{"compound": "HfZr3Pd4Cu4In4", "space_group": "P-43m", "method": "r2SCAN", "cell volume V (16 atoms) [Å³]": 273.0, "volume per atom [Å³]": 17.06}
{"compound": "Li2CeI6", "space_group": "P-31m", "method": "r2SCAN+rVV10", "unit cell volume [Å³]": 323.8, "number of atoms in the cell": 9}
{"compound": "CaGaIn5", "space_group": "P4/mmm", "method": "AM05", "conventional cell volume (7 atoms) [Å³]": 176.3}
{"compound": "Nd2Mn3Cu9As7", "space_group": "P-6", "method": "r2SCAN", "unit-cell volume (21 atoms) [Å³]": 336.4}
{"compound": "CuAgCl2", "space_group": "P-4m2", "method": "PET-MAD-S 1.6 (machine-learned potential)", "unit cell volume [Å³]": 89.81, "number of formula units Z": 1, "volume per atom [Å³]": 22.45}
{"compound": "FeCoNi3", "space_group": "Cm", "method": "SevenNet-l3i5 (machine-learned potential)", "volume of the unit cell (Z = 2) [Å³]": 109.2}
{"compound": "FrRbAg2Te2", "space_group": "P-3m1", "method": "r2SCAN+rVV10", "unit-cell volume [Å³]": 213.8, "number of atoms in the cell": 6, "volume per atom [Å³]": 35.64}
{"compound": "La3TaO7", "space_group": "C2221", "method": "r2SCAN+rVV10", "remark": "doubtful", "volume of the conventional unit cell [Å³]": 663.4, "number of formula units Z": 4}